When platinum boride (Pt$_{3}$B) (P222$_{1}$) is calculated with r2SCAN meta-GGA, the L* (CIELAB colour) is 80, the CIELAB red-green coordinate a* is 1, the CIELAB b* is 4 and the C* is 4.
We ran r2SCAN meta-GGA on lanthanum yttrium selenide (LaY$_{4}$Se$_{5}$) (C2/m) and found that its L* (CIELAB colour) is 76, its CIELAB red-green coordinate a* is 3, its CIELAB b* is 42 and its C* is 42.
We ran r2SCAN meta-GGA on Cu$_{5}$Au$_{6}$Ga intermetallic (P2/m) and found that its L* (CIELAB colour) is 85, its CIELAB red-green coordinate a* is 3, its CIELAB b* is 13 and its C* is 13.
We ran r2SCAN meta-GGA on Ba2AuIn (P4/mmm) and found that its L* (CIELAB colour) is 74, its CIELAB red-green coordinate a* is 4, its CIELAB b* is 10 and its C* is 11.
We ran r2SCAN meta-GGA on vanadium molybdenum silicide (VMoSi) (P$\bar{6}$2m) and found that its L* (CIELAB colour) is 80, its CIELAB red-green coordinate a* is 6, its CIELAB b* is 4 and its C* is 7.
When CaMg$_{2}$Zn$_{6}$ intermetallic (P6/mmm) is calculated with r2SCAN meta-GGA, the L* (CIELAB colour) is 90, the CIELAB red-green coordinate a* is 3, the CIELAB b* is 2 and the C* is 3.
We ran r²SCAN+rVV10 on DyScSb (P4/nmm) and found that its L* (CIELAB colour) is 67, its CIELAB red-green coordinate a* is 4, its CIELAB b* is 0.00 and its C* is 4.
We ran r2SCAN meta-GGA on Sr$_{3}$Pt$_{2}$In$_{3}$ intermetallic (C2/m) and found that its L* (CIELAB colour) is 81, its CIELAB red-green coordinate a* is -2, its CIELAB b* is 8 and its C* is 9.
We ran r2SCAN meta-GGA on Y$_{5}$Rh$_{2}$Au$_{2}$ intermetallic (Cmce) and found that its L* (CIELAB colour) is 78, its CIELAB red-green coordinate a* is 2, its CIELAB b* is 3 and its C* is 4.
When Mg$_{3}$Rh$_{2}$Pt intermetallic (Cmmm) is calculated with r2SCAN meta-GGA, the L* (CIELAB colour) is 83, the CIELAB red-green coordinate a* is -1, the CIELAB b* is 5 and the C* is 5.
We ran r2SCAN meta-GGA on MgCuAuIn (F-43m) and found that its L* (CIELAB colour) is 88, its CIELAB red-green coordinate a* is -1, its CIELAB b* is -5 and its C* is 5.
We ran r2SCAN meta-GGA on Hf$_{2}$Pd$_{9}$Cu intermetallic (P4/mmm) and found that its L* (CIELAB colour) is 81, its CIELAB red-green coordinate a* is -4, its CIELAB b* is -3 and its C* is 5.